DFT results

At the DFT (r2SCAN) level, SrAl4O7 (C2/c) (-2% uniaxial strain along [010]) shows a lowest zone-center optical phonon frequency (negative if imaginary) of 98.90 cm⁻¹, a mean electronic dielectric constant ε∞ of 2.664 and a static refractive index n(0) averaged over directions of 1.632. In the lab, unstrained SrAl4O7 (C2/c) shows a refractive index of 1.64 (at 589 nm, greatest principal value).
At the DFT (r2SCAN) level, Ag3CoTi8 (P4/mmm, No. 123) shows an elastic stiffness constant C11 of 225 GPa, an elastic stiffness constant C12 of 49.8 GPa, an elastic stiffness constant C13 of 106 GPa, an elastic stiffness constant C33 of 157 GPa, an elastic stiffness constant C44 of 82.4 GPa and an elastic stiffness constant C66 of 42.0 GPa.
According to HSE06 with spin–orbit coupling, conduction-band electrons in CsLiSO3·2H2O (Cm, No. 8) has a thermoelectric power (TEP) at 900 K with doping of 1e+18 per cubic centimetre of -708 μV/K, a thermoelectric power (TEP) at 900 K with doping of 1e+19 per cubic centimetre of -510 μV/K, a thermoelectric power (TEP) at 900 K with doping of 1e+20 per cubic centimetre of -314 μV/K and a thermoelectric power (TEP) at 900 K with doping of 1e+21 per cubic centimetre of -132 μV/K.
According to hybrid DFT (HSE06), ramsdellite TiO2 (Pnma) has a calculated band-gap energy of 4.13 eV. Experimentally, TiO2 (anatase, I41/amd) has a band gap of 3.2 eV (bulk).